Calculated properties

r2SCAN meta-GGA run on VTiN2 (No. 166), (10-14)-oriented surface finished: work function = 2.95 eV
r2SCAN+rVV10 run on tetragonal Sm2O2Te(102) covered by cubic BaO(100) finished: work of separation = 0.922 J/m², shortest distance across = 2.33 Å, interface dipole = -1.52 eV
r2SCAN meta-GGA run on Cu5Ba2Si4 (No. 12) finished: energy of formation = -0.27 eV/atom
r2SCAN+rVV10 run on Ag5GeTe6 (No. 12) finished: reflectance (450 nm) = 37 %, reflectance (550 nm) = 41 %, reflectance (633 nm) = 49 %, reflectance (650 nm) = 52 %
r2SCAN and r2SCAN+rVV10 run on magnesium indium telluride (No. 82) finished: electronic permittivity = 7.54, ionic permittivity = 2.77, refractive index = 2.75, birefringence = 0.029, reflectance below the gap = 0.217, electronic polarisability = 40.3 Å³ per formula unit
r2SCAN+D3(BJ) run on MgSnBr6 (R-3) finished: static permittivity = 10.7
r2SCAN meta-GGA run on RhRuHf2 (No. 225) finished: interband ε2 (3 eV) = 11, interband ε2 (5 eV) = 14
r2SCAN meta-GGA run on AgIn5Ga2 (Cmcm) finished: states at the Fermi level = 0.40 per eV per atom
r2SCAN meta-GGA run on NaGe3P3 (No. 26), at T = 300 K finished: lattice thermal conductivity = 4.3 W/(m K), isotopically pure lattice thermal conductivity = 4.4 W/(m K), lattice thermal conductivity in 100 nm grains = 2.9 W/(m K), lattice thermal diffusivity = 2.6 mm²/s, isochoric heat capacity = 1.63 MJ/(m³ K), heat capacity weighted anharmonic linewidth percent of frequency = 1.1
r2SCAN+rVV10 run on CdMg3Te4 (No. 215) finished: net moment = 0.00 μB/atom
r2SCAN meta-GGA run on TaCo2Ga (P4/mmm) finished: density = 11.63 g/cm³, mean distance to the nearest neighbour = 2.576 Å, lattice constant a = 4.169 Å, lattice constant c = 3.028 Å, mean distance from the Co site to its 14 nearest neighbours = 2.747 Å
r2SCAN+rVV10 run on PbAgF3 (No. 62), (001)-oriented surface (remark: perhaps lowered by a distortion) finished: surface energy = 0.26 J/m2